[HSE] Pt substituting for Ti at the C54-TiSi2(111)/Si(001) interface, 1.12 x 10^14 cm^-2 (remark: another sort of site lies lower; an idealized interface; the same calculation in r2SCAN failed its lab check): energy difference ΔE for Si-site substitution in the first Si atomic layer, measured from the main interface site = -0.14 eV, E(X_Ti, second atomic layer, C54-TiSi2) − E(main interface site) = 0.00 eV, relative energy of a dopant substituting for Ti in bulk C54 TiSi2 (main interface site = 0) = 1.64 eV
[r²SCAN] C-doped Ti5Si3(10-11)/Si(001) interface (C on Si site), 1.69 x 10^14 cm^-2 (remark: another sort of site lies lower; the contact is strongly strained; a lone dopant may differ; an idealized interface; this method failed its lab check): energy with respect to the main interfacial site when replacing Si in the silicon interior = 1.03 eV, substitutional impurity energy in the seventh atomic plane of silicon, referenced to the principal interface site = 0.99 eV, relative energy (Si site in the 3rd Si atomic layer vs. main interface site) = 0.37 eV, energy difference ΔE for Si-site substitution in the first Si atomic layer, measured from the main interface site = 0.72 eV, energy relative to the main interface site (Si site, third atomic layer of Ti5Si3) = 0.00 eV, E(interstitial at interface) − E(main interface site) = -0.79 eV
[HSE] H as an interstitial at the interface of SiO2 on Si0.75Ge0.25(001), 1.66×10¹⁴ per cm² (remark: another sort of site lies lower; energies inside the oxide are probably several eV too high; an idealized interface; this method failed its lab check): energy of the interstitial configuration in the interior of the Si0.75Ge0.25 layer, measured from the primary interface site = 0.49 eV, interfacial substitutional (O site) energy offset from the main interface site = -0.51 eV, E(interstitial at interface) − E(main interface site) = 0.00 eV, energy of the interstitial configuration in the interior of the SiO2 layer, measured from the primary interface site = 0.96 eV
[r²SCAN] N in place of Si at the interface of C49-TiSi2(021) on Si(110), 1.19×10¹⁴ per cm² (remark: another sort of site lies lower; the contact is strongly strained; a lone dopant may differ; an idealized interface; this method failed its lab check): energy with respect to the main interfacial site when replacing Si in the silicon interior = 2.09 eV, relative energy of an interstitial in bulk silicon (main interface site as zero) = 1.84 eV, energy on the substitutional site in the fifth atomic layer of Si relative to the main interface site = 2.15 eV, relative energy (Si site in the 3rd Si atomic layer vs. main interface site) = 1.77 eV, energy for Si-site substitution in the second atomic layer of Si with respect to the main interfacial site = 0.96 eV, energy difference ΔE for Si-site substitution in the first Si atomic layer, measured from the main interface site = 0.00 eV
[HSE] C in place of As at the interface of Al(001) on GaAs(001), ending in As, 1.56×10¹⁴ per cm² (remark: an idealized interface; the same calculation in r2SCAN failed its lab check on Si and Ge): energy difference ΔE (As site in the bulk-like region of GaAs minus main interfacial site) = 0.89 eV, energy relative to the main interface site (As site, third atomic layer of GaAs) = 0.38 eV, E(As site, 1st atomic layer of GaAs) − E(main interface site) = 0.00 eV
[r²SCAN] Ga replacing Si at the interface between Si(110) and SiO2, abrupt interface structure, 1.59 x 10^14 cm^-2 (remark: energies inside the insulator are largely the cost of charging the slab; an idealized interface; this method failed its lab check): energy of the interstitial configuration in the interior of the SiO2 layer, measured from the primary interface site = 1.91 eV
[r²SCAN] Bi in place of Si at the interface of C54-TiSi2(111) on Si(001), 1.12×10¹⁴ per cm² (remark: an idealized interface; this method failed its lab check): energy with respect to the main interfacial site when replacing Si in the silicon interior = 1.05 eV, substitutional impurity energy in the seventh atomic plane of silicon, referenced to the principal interface site = 0.96 eV, relative energy (Si site in the 3rd Si atomic layer vs. main interface site) = 0.21 eV, energy for Si-site substitution in the second atomic layer of Si with respect to the main interfacial site = 0.12 eV, energy difference ΔE for Si-site substitution in the first Si atomic layer, measured from the main interface site = 0.00 eV, relative energy of a dopant substituting for Si in bulk C54 TiSi2 (main interface site = 0) = 1.79 eV
[r²SCAN] substitutional Sb on the Ge site at the GeO2/Ge(111) interface, 1.79 x 10^14 cm^-2 (remark: another sort of site lies lower; energies inside the oxide are probably several eV too high; an idealized interface; this method failed its lab check): energy with respect to the main interfacial site when replacing Ge in the germanium interior = 0.10 eV, relative energy ΔE (Ge site, Ge atomic layer 6, main interface site = 0) = 0.09 eV, relative energy (Ge site in the 3rd Ge atomic layer vs. main interface site) = 0.00 eV, energy for Ge-site substitution in the second atomic layer of Ge with respect to the main interfacial site = 0.14 eV, energy difference ΔE for Ge-site substitution in the first Ge atomic layer, measured from the main interface site = 0.19 eV, interfacial substitutional (O site) energy offset from the main interface site = -0.29 eV
[HSE] Si substituting for Ge at the Al(001)/Ge(001) interface, 1.55 x 10^14 cm^-2 (remark: an idealized interface; the same calculation in r2SCAN failed its lab check): energy with respect to the main interfacial site when replacing Ge in the germanium interior = -0.02 eV, relative energy (Ge site in the 3rd Ge atomic layer vs. main interface site) = 0.00 eV, energy difference ΔE for Ge-site substitution in the first Ge atomic layer, measured from the main interface site = 0.02 eV